{"compound": "Y3Si5 on SiGe(001)", "method": "DFT (r2SCAN)", "interface energy [J/m²]": 0.66}
{"compound": "ScAg on AlGaN2(000-1)", "method": "DFT (r2SCAN)", "interface energy [J/m²]": -0.35}
{"compound": "LaPt5/Ga2AsSb(110)", "method": "DFT (r2SCAN)", "interface energy [J/m²]": 0.22}
{"compound": "NbZn3/3C-SiC(110)", "method": "DFT (r2SCAN)", "interface energy [J/m²]": 2.56}
{"compound": "VCoSi/H-terminated diamond(100)", "method": "DFT (r2SCAN)", "interface energy [J/m²]": 2.64}
{"compound": "ScSi/Si(111), with Er segregated at the interface", "method": "DFT (r2SCAN)", "interface energy [J/m²]": 0.34}
{"compound": "MgPd/4H-SiC(0001)", "method": "DFT (r2SCAN)", "interface energy [J/m²]": 1.83}
{"compound": "VSi2/Si(111), with W segregated at the interface", "method": "DFT (r2SCAN)", "interface energy [J/m²]": 1.61}
{"compound": "Sr on CdTe(110)", "method": "DFT (r2SCAN)", "interface energy [J/m²]": -3.60}
{"compound": "HfN/Ge(110)", "method": "DFT (r2SCAN)", "interface energy [J/m²]": 1.06}
{"compound": "Sc3CoC4/AlAs(001)", "method": "DFT (r2SCAN)", "interface energy [J/m²]": 0.07}
{"compound": "Gd5Si3 on 4H-SiC(0001)", "method": "DFT (r2SCAN)", "interface energy [J/m²]": 1.51}